P2 Pd13 (space group P-1, #2) | r2SCAN | electron occupation of the 4d subshell per palladium atom 9.3 | mean energy of the filled palladium 4d states measured from the Fermi level -2.70 eV | electron occupation of the 3p subshell per phosphorus atom 3.2 | mean energy of the filled phosphorus 3p states measured from the Fermi level -5.86 eV
stannite Cu2ZnSiTe4 (space group I-42m, #121), temperature: 300, mass of: Zn, mass: 112.4 | Boltzmann equation in r²SCAN+rVV10, with Zn's mass set to 112.4 | orientation-averaged phonon thermal conductivity at 300 K from the Boltzmann transport equation using r²SCAN and a modified mass for one element 7.86 W/m-K | largest eigenvalue of κ_lat (r2SCAN, phonon BTE, T = 300 K, one element's mass altered) 8.20 W/m-K | κ_lat along the lowest-conductivity axis (T = 300 K, BTE, r²SCAN, mass of one atomic species changed) 7.19 W/m-K | r2SCAN-BTE phonon thermal conductivity anisotropy factor (highest/lowest direction) at 300 K after changing the atomic mass of one element 1.14 | orientationally averaged lattice thermal conductivity κ_l at 300 K with monoisotopic elements and mass substitution on one species (Peierls–Boltzmann equation, r2SCAN) 8.09 W/m-K | average phonon linewidth-to-frequency ratio at 300 K from the r2SCAN Boltzmann transport equation with the mass of one element modified 1.20 %
ZnAgAsO4 (space group Cmcm) | MACE-MPA-0+D3(BJ) (machine-learned potential) | lowest ω_opt(Γ) (< 0 if imaginary) -36.70 cm^-1
B4 Rh3 Ru2 Sr2 (space group Fmmm, #69) | r2SCAN | shear modulus μ 77.0 GPa | Young's modulus 198 GPa | lateral contraction ratio ν 0.28 | theoretical density 7.65 g/cc | modulus of hydrostatic compression 151 GPa | elastic anisotropy index Aᵁ 0.34
BaP10 (space group Cmc21), Se on P's site, site 4a at 0 0.19 0.58 | HSE06 (remark: further charges may be stable) | (+1/-1) charge transition level above the VBM 1.33 eV | (+1/-1) charge transition level below the CBM 0.61 eV
Cl6 K1 Sn1 Ti1 (space group C2/c, #15) | r²SCAN+U+rVV10 | cell volume per atom 29.1 A^3/atom
Rb2TaBr5Cl (space group I4mm) | r²SCAN+rVV10 | antiferromagnetic transition temperature 13 K | mean-field transition temperature T_MF 31 K | paramagnetic Curie temperature θ_p -29 K | spin wave (SW) bandwidth W_SW 16 meV | spin-wave velocity along the fastest direction 13 km/s
Ni2MnBr6 (space group C2/m) | r²SCAN+U+rVV10 | ΔH_f -0.85 eV atom⁻¹
beta-strontium cyanamide (space group R-3m, #166), substitutional yttrium on the strontium site | r²SCAN with HSE06 band edges | (+1/-1) charge transition level above the VBM 4.13 eV | (+1/-1) charge transition level below the CBM 0.25 eV
Ge1 La1 Mg1 Si1 (space group I4_1/amd, #141) | r2SCAN (remark: metallic, and in good metals electrons carry most of the heat) | bulk modulus divided by modulus of rigidity 1.31 | longitudinal sound velocity v_L 5.42 km/s | v_t 3.34 km/s | mean sound speed 3.68 km/s | Θ_D 391 K | κ_L,min 0.86 W/m-K
ordered ZnSe0.5Te0.5 (space group Pmmn, #59) | HSE06 (remark: doubtful: it includes the strain energy of another functional's geometry) | ΔH_f -0.39 eV atom⁻¹
B3 Bi1 C3 Pt1 Sc2(01-18) slab (space group R3, #146) | r2SCAN | surface energy 1.60 J/m^2
Ni3 Rh1 Se6 (space group R3, #146) | HSE06 | calculated energy band gap 0.00 eV
Co1 Mn2 Pt5 (space group Pbam, #55) | r2SCAN | resistivity–mean free path product along the worst axis 22.5 ×10⁻¹⁶ Ω m²
Si(110) with a Gd3Si5 overlayer | r2SCAN | interfacial energy per unit area (γ_int) 0.973 J/m^2
Ba1 F6 Hg1 Ni1 (space group P-31c, #163) | r²SCAN+U | average spin moment per Ni atom including induced moments 2 Bohr magnetons
amorphous Ga0.8Si0.2O1.16N0.29 on monolayer MoTe2 | dielectric-dependent PBE0 (remark: a learned potential made the glass; this method failed its lab check) | calculated dielectric film band gap (E_g) 4.351 eV
Cu2WSe4 (space group I-42m) | r²SCAN+rVV10 | calculated energy band gap 1.39 eV
Ti2Co2Au (space group P4/mbm) | r²SCAN + spin-orbit coupling | orbital moment μ_L of Ti for spins parallel to the a axis -0.003 Bohr magnetons
Cd1 Sm1 Tl1 (space group P6_3/mmc, #194) | r2SCAN (remark: metallic, and in good metals electrons carry most of the heat) | bulk modulus divided by modulus of rigidity 1.68 | longitudinal sound velocity v_L 3.34 km/s | v_t 1.93 km/s | mean sound speed 2.14 km/s | Θ_D 215 K | κ_L,min 0.46 W/m-K
Al1 O4 Sc1 Zn1 (space group R3m, #160), uniaxial [0001] strain of -3.6%, laterally clamped | HSE06+BSE | exciton binding energy (lowest direct state) 0.490 eV | lowest dipole-allowed exciton energy 4.847 eV | index of refraction n at a wavelength of 589 nm accounting for electron-hole attraction 1.993
Mg5 Pt10 Si16 (space group F-43m, #216) | r2SCAN | Bader volume averaged over Mg sites 6.1 Å3 | Bader volume averaged over Pt sites 24.8 Å3 | Bader volume averaged over Si sites 13.9 Å3
Cr1 Ga1 Mg1 S4 (space group Imma, #74), for T = 600 K | r2SCAN | size of cubic forces relative to harmonic forces in per cent for classical thermal motion 24 | percentage of the inverse lifetime of heat-carrying phonons due to four-phonon collisions 10 | coherences' conductivity κ_C as a percentage of total lattice thermal conductivity 11
lithium niobate (LiNbO3) (space group C2/c, #15) | r2SCAN | mean LO phonon frequency ω_LO 79 meV